First-principles data

| crystal | symmetry | system | method | remark | result |
|---|---|---|---|---|---|
| Cu2CdSnSeSTe2 | Cm | - | PET-MAD-S 1.6 (machine-learned potential) | - | formation energy from the elements -0.4 eV atom⁻¹ |
| BaFeMn2O9Si2 | C2 | - | r²SCAN+U | - | vibrational contribution to the free energy at 50 K 76 meV atom⁻¹; vibrational contribution to the free energy at 100 K 75 meV atom⁻¹; vibrational contribution to the free energy at 200 K 66 meV atom⁻¹; vibrational contribution to the free energy at 298 K 50 meV atom⁻¹; vibrational contribution to the free energy at 600 K -33 meV atom⁻¹; vibrational contribution to the free energy at 1000 K -196 meV atom⁻¹ |
| CF2N2Sr2 | P-3m1 | +1% [1-100] uniaxial strain, lateral dimensions fixed | DFT (PBEsol) | without LO-TO splitting | highest-frequency Γ mode without LO–TO splitting 2094 cm-1 |
| Al0.5In0.5As/Ga0.25In0.75P on Al0.5In0.5As(001) | - | - | HSE06 + spin-orbit coupling | - | CBM of Ga0.25In0.75P relative to Al0.5In0.5As -0.179 eV; VBM of Al0.5In0.5As relative to Ga0.25In0.75P 0.0925 eV; calculated energy gap of Al0.5In0.5As 1.44 eV; calculated energy gap of Ga0.25In0.75P 1.36 eV |